{"formula": "Mg2ZnO3", "sg": "I4/mmm", "xc": "r²SCAN", "volume of the unit cell (Z = 2) [Å³]": 113.1}
{"formula": "Na2Ca3I8", "sg": "C2/m", "xc": "r²SCAN+rVV10", "unit-cell volume (Z = 2) [Å³]": 1016}
{"formula": "CaZnSeTe", "sg": "P3m1", "xc": "PBEsol", "unit cell volume (Z = 1) [Å³]": 126.2, "volume per atom [Å³]": 31.54}
{"formula": "Sr12Ni4O19", "sg": "Pmmm", "xc": "r²SCAN", "volume of the conventional unit cell [Å³]": 494.2, "number of formula units Z": 1}
{"formula": "TiNb14In", "sg": "P4/mmm", "xc": "r²SCAN", "unit cell volume (16 atoms) [Å³]": 290.7, "volume per atom [Å³]": 18.17}
{"formula": "C5H7I2N5", "sg": "Pnma", "xc": "r²SCAN+D3(BJ)", "cell volume [Å³]": 1014, "number of formula units Z": 4}
{"formula": "InNbS4", "sg": "I-4", "xc": "MACE-MPA-0 (machine-learned potential)", "conventional cell volume (Z = 2) [Å³]": 352.3}
{"formula": "BaCuGa3", "sg": "I4mm", "xc": "r²SCAN+D3(BJ)-ATM", "unit-cell volume [Å³]": 209.7, "number of atoms in the cell": 10}
{"formula": "BaCu2F8", "sg": "C2", "xc": "r²SCAN", "unit-cell volume [Å³]": 329.6, "number of formula units Z": 2, "volume per atom [Å³]": 14.98}
{"formula": "Li4NaF5", "sg": "I4/mmm", "xc": "PBEsol", "unit-cell volume [Å³]": 182.8, "number of formula units Z": 2, "volume per atom [Å³]": 9.139}
{"formula": "ZrSnSi2O8", "sg": "I-4m2", "xc": "MACE-MPA-0 (machine-learned potential)", "cell volume V [Å³]": 268.7, "number of formula units Z": 2, "volume per atom [Å³]": 11.19}
{"formula": "SrNbO2", "sg": "R-3", "xc": "r²SCAN", "unit cell volume (hexagonal axes) [Å³]": 1089, "number of formula units Z": 18}